Computed values

SiO2/HfO2 (amorphous, oxide dipole layer with Bi/Ce = 50/50) by DFT (r2SCAN) (remark: a learned potential made the glass) -> threshold voltage shift ΔVth -0.582 V, change in thickness on adding the layer 3.08 Å, energy relative to the crystalline oxide, normalised per cation 0.076 eV
amorphous SiO2/largely crystalline HfO2 with an oxide layer of In, at 10.9×10¹⁴ cations/cm² by DFT (r2SCAN) (remark: a learned potential made the glass; this method failed its lab check) -> threshold voltage shift ΔVth -0.212 V, change in thickness on adding the layer 3.571 Å, energy relative to the crystalline oxide, normalised per cation 0.315 eV
amorphous SiO2/HfO2 with an oxide layer of 50% Eu and 50% Sr by DFT (r2SCAN) (remark: a learned potential made the glass) -> threshold voltage shift ΔVth -0.838 V, change in thickness on adding the layer 2.64 Å, energy relative to the crystalline oxide, normalised per cation -0.671 eV
amorphous SiO2/HfO2 with an oxide layer of 75% Ta and 25% Sc by DFT (r2SCAN) (remark: a learned potential made the glass) -> threshold voltage shift ΔVth -0.075 V, change in thickness on adding the layer 3.00 Å, energy relative to the crystalline oxide, normalised per cation 0.179 eV
SiO2/HfO2 (amorphous, oxide dipole layer with Na/Ta = 75/25) by DFT (r2SCAN) (remark: a learned potential made the glass) -> threshold voltage shift ΔVth -1.33 V, change in thickness on adding the layer 1.99 Å, energy relative to the crystalline oxide, normalised per cation -0.975 eV
amorphous SiO2/largely crystalline HfO2 with a mixed oxide layer of 75% Sn and 25% Ag by DFT (r2SCAN) (remark: a learned potential made the glass) -> threshold voltage shift ΔVth -0.268 V, change in thickness on adding the layer 2.583 Å, energy relative to the crystalline oxide, normalised per cation 0.588 eV